DFT results

* orthorhombic DySnGe [Cmcm]: r2SCAN (remark: metallic, and in good metals electrons carry most of the heat) bulk-to-shear modulus ratio 1.58, longitudinal sound velocity 4.01 km/s, transverse elastic wave velocity v_t 2.35 km/s, average speed of sound 2.60 km/s, Debye characteristic temperature 270 K, glass limit of κ_lat 0.59 W m⁻¹ K⁻¹
* cubic AgSc2Se4 [Fd-3m]: r2SCAN+rVV10 (remark: metallic, and in good metals electrons carry most of the heat) bulk-to-shear modulus ratio 5.74, longitudinal sound velocity 4.01 km/s, transverse elastic wave velocity v_t 1.51 km/s, average speed of sound 1.71 km/s, Debye characteristic temperature 175 K, glass limit of κ_lat 0.46 W m⁻¹ K⁻¹